Computed values

compound & symmetry & functional & remark & formation energy [eV/atom] & experiment \\
\hline
LaPaS4 & R-3m & r²SCANh & - & -2.20 & - \\
MoRu2Cu & P4/mmm & LDA & doubtful: it includes the strain energy of another functional's geometry & 0.17 & - \\
AuScOSe & P2221 & r2SCAN & - & -1.95 & - \\
Ag3Cu2 & P4mm & HSE06 & doubtful: it includes the strain energy of another functional's geometry & 0.05 & - \\
SrCuSBr & P4/nmm & PET-MAD-S 1.6+D3(BJ) (machine-learned potential) & - & -1.47 & - \\
AsTe3 & R-3m & r²SCAN+rVV10 & - & 0.10 & - \\
MoPt4 & I4/m & vdW-DF2 & - & -0.23 & - \\
Mg2Ge & P-62m & r2SCAN & - & -0.25 & Mg2Ge (Fm-3m): formation enthalpy = -114 kJ/mol \\
Nb8Pd & Fmmm & PET-OMAD-S (machine-learned potential) & - & -0.03 & - \\
chalcopyrite ZnSiAs2 & - & r²SCANh & - & -0.30 & formation enthalpy = -92.9 kJ/mol, or -0.241 eV/atom \\
RhSbS3 & P21/m & r²SCAN+rVV10 & - & -0.41 & - \\
BaPd2SnAs & I4/mmm & r2SCAN & - & -0.82 & - \\